Simulation summary

AgAlS2 (110)/cubic ZnS (110)
functional: r2SCAN+rVV10 with HSE06 band edges
VBO (film − the substrate): 0.250 eV
CBO (film − the substrate): 0.0381 eV

InAl4P3As2 (space group No. 44), -1.2% equibiaxial strain in (001)
functional: HSE06 hybrid DFT
lowest optical-branch frequency at the BZ center (negative for an imaginary mode): 68.39 cm^-1

CuNi2PtO5 (space group No. 2)
functional: r2SCAN+U
atomic volume: 10.6 Å³/atom

YMg4Ru (space group No. 65)
functional: r2SCAN meta-GGA
plasma frequency: 3.21 eV
root-mean-square Fermi velocity: 4.32 ×10⁵ m/s
ρλ: 22.1 ×10⁻¹⁶ Ω m²
minimum plasma frequency: 2.62 eV
max. plasma freq.: 3.83 eV
resistivity × MFP along the best axis: 16.9 ×10⁻¹⁶ Ω m²

PaTcIn (space group No. 12)
functional: r2SCAN meta-GGA
modulus of the indium nuclear quadrupole coupling e²Qq/h: 192 MHz
maximum indium nuclear quadrupole resonance (NQR) frequency: 31.1 MHz

Pt2Au4In (space group No. 139)
functional: r2SCAN meta-GGA
net magnetic moment μ: 0.00 Bohr magnetons per atom

La2GaAlO6 (space group No. 12)
functional: r2SCAN meta-GGA
phonon cutoff frequency: 745 cm^-1
phonon band centre: 343 cm^-1
Debye temperature from the mean phonon frequency: 658 K
widest phononic band gap: 9 cm^-1
zero-point vibrational energy (ZPVE): 63.8 meV/atom
gravimetric heat capacity at constant volume (298 K): 0.413 J/(g K)

ScCrMn (space group I212121)
functional: r2SCAN meta-GGA
3d orbital population per Sc atom (occupied states): 1.9
Sc 3d-band center vs. EF (occupied states): -1.46 eV
3d orbital population per Cr atom (occupied states): 5.0
Cr 3d-band center vs. EF (occupied states): -2.11 eV
3d orbital population per Mn atom (occupied states): 5.6
Mn 3d-band center vs. EF (occupied states): -3.20 eV

MgLa2Cu3Al4 (space group No. 115)
functional: r2SCAN meta-GGA
B0: 78 GPa

PdF3 (space group R-3c)
functional: r2SCAN meta-GGA
net magnetic moment μ: 0.25 Bohr magnetons per atom
lab value: PdF3 (phase not stated): saturation moment per atom = 0.225 μB (4.2 K)

Y3Co2Ga4 (space group No. 12)
functional: r2SCAN meta-GGA
g(EF): 0.53 per eV per atom

NiPdSn (space group No. 11)
functional: r2SCAN meta-GGA
E_form: -0.30 eV atom⁻¹

NaCl
functional: r2SCAN meta-GGA
phonon free energy Fph(50 K): 27 meV/atom
phonon free energy Fph(100 K): 23 meV/atom
phonon free energy Fph(200 K): 4 meV/atom
phonon free energy Fph(298 K): -28 meV/atom
phonon free energy Fph(600 K): -167 meV/atom
phonon free energy Fph(1000 K): -411 meV/atom

Cs2CuScCl6 (space group No. 225)
functional: r2SCAN+rVV10
E_form: -2.13 eV atom⁻¹

MnSbSe3 (space group No. 62)
functional: r2SCAN+rVV10
elastic stiffness constant C11: 54.2 GPa
elastic stiffness constant C12: 26.7 GPa
elastic stiffness constant C13: 30.4 GPa
elastic stiffness constant C22: 84.8 GPa
elastic stiffness constant C23: 24.1 GPa
elastic stiffness constant C33: 55.6 GPa

LaAlO3 (space group No. 74), calculated at 300 K
functional: r2SCAN meta-GGA
lattice thermal conductivity along the a axis within a single 100 nm grain: 9.2 W/m-K
intragrain lattice thermal conductivity along b for a grain size of 100 nm: 8.1 W/m-K
c-axis lattice thermal conductivity of a single 100 nm grain: 8.6 W/m-K